Co₇Pt (space group P-6m2, No. 187) by DFT-PBE => volume of the conventional unit cell (8 atoms) 92.56 Å³
TiMoSi₄ (space group F222, No. 22) by PET-OMat-S (machine-learned potential) => unit cell volume (24 atoms) 331.4 Å³
RhCo₃C (space group Pm-3m, No. 221) by DFT (r2SCAN) (remark: doubtful) => unit cell volume (Z = 1) 53.99 Å³, volume per atom 10.80 Å³
HfGe₂O₆ (space group C2/c, No. 15) by r²SCAN+rVV10 => unit cell volume 499.7 Å³, number of formula units Z 4
Cu2BeO3 (space group I-4m2) by hybrid DFT (HSE06) => cell volume V (12 atoms) 112.7 Å³
Ti₂Ir₄Ni₂B (space group I4/mmm, No. 139) by MACE-MPA-0 (machine-learned potential) => unit cell volume 236.7 Å³, number of atoms in the cell 18
Ni₂RuPtAl₄ (space group R-3m, No. 166) by DFT (r2SCAN) => cell volume (hexagonal axes) 309.1 Å³, number of atoms in the cell 24
Rb₂Y₂TeS₃ (space group P3m1, No. 156) by r²SCAN+rVV10 => volume of the conventional unit cell 233.2 Å³, number of atoms in the cell 8
AuBiS₂ (space group P3m1, No. 156) by DFT-PBEsol => volume of the unit cell 104.1 Å³, number of formula units Z 1
FeZrF₆ (space group P-1, No. 2) by r²SCAN+U => unit cell volume 124.2 Å³, number of formula units Z 1
Sn₃GeO₈ (space group P-4m2, No. 115) by rigid-ion Morse (force field) => unit-cell volume 149.9 Å³, number of formula units Z 1, volume per atom 12.49 Å³
YPdAlSi₂ (space group I-4m2, No. 119) by DFT (r2SCAN) => unit cell volume (10 atoms) 169.8 Å³
PtF₃ (space group R-3c, No. 167) by HSE12s (remark: doubtful: it relaxed to a cell whose proportions differ from the given one's by over 8%) => unit cell volume (hexagonal axes, 24 atoms) 382.5 Å³, volume per atom 15.94 Å³
Hg2ReF6 (space group P-31m) by r²SCAN+rVV10 => unit cell volume 147.1 Å³, number of atoms in the cell 9
SrCaAl₄Se₈ (space group P422, No. 89) by DFT (r2SCAN) => cell volume 366.7 Å³, number of formula units Z 1
B1 CaTe by PET-MAD-S 1.6 (machine-learned potential) => conventional cell volume 260.4 Å³, number of formula units Z 4
Ti2NbFe2Pd (space group I4/mmm) by GAM => volume of the unit cell (Z = 4) 341.6 Å³
NbCu8 (space group I4/mmm) by DFT (r2SCAN) => cell volume V 222.5 Å³, number of formula units Z 2
Cd4ZnSe2Te3 (space group R3m) by Stillinger-Weber (force field) => volume of the conventional unit cell (hexagonal axes, 30 atoms) 908.0 Å³
Rb₂CrBr₄ (space group I4/mmm, No. 139) by DFT (r2SCAN) => unit-cell volume (Z = 2) 475.3 Å³, volume per atom 33.95 Å³
CdZn₂SeTe₂ (space group C222, No. 21) by DFT-PBEsol => unit cell volume 300.3 Å³, number of formula units Z 2
B3 AgCl by PET-OMat-S (machine-learned potential) => cell volume (Z = 4) 221.5 Å³
Zr₅AlC₂ (space group P-6m2, No. 187) by DFT (r2SCAN) => volume of the conventional unit cell 144.8 Å³, number of atoms in the cell 8
tetragonal LiIO₃ by DFT (r2SCAN) => unit cell volume (40 atoms) 585.6 Å³
Cs₅Ag₂F₈ (space group Immm, No. 71) by DFT-PBE => unit cell volume 811.8 Å³, number of formula units Z 2
Al₆AsSb₅ (space group P3m1, No. 156) by DFT (r2SCAN) => volume of the conventional unit cell 340.9 Å³, number of formula units Z 1, volume per atom 28.41 Å³
Bi2B4O6Se3 (space group P-3) by DFT (r2SCAN) => conventional cell volume 267.9 Å³, number of atoms in the cell 15, volume per atom 17.86 Å³
Ca₂Al₄Si₅O₁₈ (space group Cccm, No. 66) by DFT (r2SCAN) => conventional cell volume 1672 Å³, number of formula units Z 4, volume per atom 14.41 Å³
L10 PdNi by EAM (force field) => cell volume (Z = 1) 26.27 Å³
Ca3Cu2O4Br2 (space group I4/mmm) by optB86b-vdW => volume of the conventional unit cell 347.8 Å³, number of atoms in the cell 22
Rb₃Mg₂USe₆ (space group C2/m, No. 12) by r²SCAN+rVV10 => unit cell volume (24 atoms) 676.6 Å³
CsRbPt₃S₄ (space group Cmmm, No. 65) by DFT-PBEsol => volume of the unit cell 921.7 Å³, number of atoms in the cell 36